With HSE03, we obtain for orthorhombic W$_3$Mn (Cmmm) (remark: another spin order may be lower) a net magnetic moment per formula unit of 3.29 μB. Calculations on cubic PbVO$_3$ with LDA+U (remark: doubtful) yield a net magnetic moment per formula unit of 1.0 μB. Calculations on Na2PbHgTe4 (I-42m) with r2SCAN meta-GGA yield a total magnetic moment of 0.00 μB/formula unit. Calculations on tetragonal Dy$_2$Ni$_2$Sn (P4/mbm) with r2SCAN meta-GGA (remark: 4f moments left out) yield a total spin moment per formula unit of 0.00 μB. With r2SCAN+rVV10, we obtain for CdMnAl4S8 (P-4) a magnetic moment of 0.00 μB/formula unit. With GGA-PBE, we obtain for hexagonal Ta$_5$BAs$_3$ (P6$_3$/mcm) a net magnetic moment of 0.00 μB per formula unit. With r2SCAN meta-GGA, we obtain for rhombohedral MgSc$_3$Hf$_4$N$_8$ (R$\bar{3}$m) a magnetic moment per formula unit of 0.00 μB. Calculations on orthorhombic FeSeO$_4$ (Cmcm) with r2SCAN+rVV10 (remark: not the ground state) yield a total magnetic moment of 4.00 μB per formula unit. With r2SCAN meta-GGA, we obtain for rhombohedral La$_3$Rh$_2$ (R$\bar{3}$) (remark: the magnetic order is undecided) a net moment per formula unit of 0.19 μB. Calculations on Cu3Au-type Mn$_3$Ge with mBEEF (remark: other calculations of this phase find no net moment) yield a magnetic moment per formula unit of 7.10 μB. Calculations on orthorhombic K$_2$Zr$_2$O$_5$ (Pnna) with r2SCAN+U yield a total spin moment of 0.00 μB/formula unit. Calculations on tetragonal FeRhGa$_2$ (P4/mmm) with r2SCAN meta-GGA yield a total spin moment of 0.00 μB per formula unit. Calculations on SrPbGeO5 (P-1) with r2SCAN meta-GGA yield a total magnetic moment per formula unit of 0.00 μB. Calculations on trigonal Rb$_2$NaMnH$_6$ (P$\bar{3}$m1) with TASK (remark: another spin order may be lower) yield a magnetic moment of 4.0 μB per formula unit. With r2SCAN meta-GGA, we obtain for Na2PtBr6 (P-31m) a total magnetic moment of 0.00 μB per formula unit. With r2SCAN meta-GGA, we obtain for monoclinic Li$_2$BeO$_2$ (P2) a magnetic moment per formula unit of 0.00 μB. With GGA-PBEsol, we obtain for rhombohedral Pr$_3$Si$_2$ (R$\bar{3}$) (remark: 4f moments left out) a total spin moment of 0.00 μB per formula unit. With HSEsol, we obtain for Ag5In2Cl12 (C2/m) a net magnetic moment per formula unit of 0.50 μB. Calculations on ScCl3 (R-3) with rev-vdW-DF2 yield a magnetic moment of 0.00 μB per formula unit. With GGA-PBEsol, we obtain for tetragonal ScSnO (P4/nmm) a magnetic moment per formula unit of 0.00 μB. With r2SCAN+rVV10, we obtain for O3-NaCrO$_2$ a magnetic moment per formula unit of 0.00 μB. Calculations on tetragonal LiNb$_2$B$_2$ (P4/mbm) with r2SCAN meta-GGA yield a net magnetic moment per formula unit of 0.00 μB. With r2SCAN meta-GGA, we obtain for trigonal Zr$_3$CoAl$_5$ (P$\bar{3}$m1) a magnetic moment per formula unit of 0.00 μB. With r2SCAN+U, we obtain for orthorhombic V$_3$W$_2$O$_{12}$ (Pbcn) a magnetic moment of 3.00 μB per formula unit. Calculations on monoclinic NaFeSe$_2$ (C2/c) with r2SCAN+rVV10 yield a net magnetic moment of 0.00 μB/formula unit. Calculations on rhombohedral KOs(PO$_4$)$_2$ (R$\bar{3}$) with r2SCAN meta-GGA yield a total magnetic moment of 0.00 μB per formula unit. With HSE06 hybrid DFT, we obtain for tetragonal Ti$_2$VO$_6$ (P4$_2$/mnm) a magnetic moment of 0.00 μB per formula unit. With r2SCAN meta-GGA, we obtain for cubic Th$_2$C (Fd$\bar{3}$m) (remark: the magnetic order is undecided) a total spin moment per formula unit of 0.57 μB. With r2SCAN+rVV10, we obtain for cubic Ta$_3$Al (Pm$\bar{3}$n) a magnetic moment of 0.00 μB/formula unit. With r2SCAN meta-GGA, we obtain for Mo5N8 (P2/m) a magnetic moment per formula unit of 0.00 μB. Calculations on La3Cu3Bi4 (I-43d) with HSEsol yield a magnetic moment of 0.00 μB per formula unit. Calculations on orthorhombic Fe$_3$CoB$_2$ (Fmm2) with GGA-PBE yield a net magnetic moment of 6.40 μB/formula unit.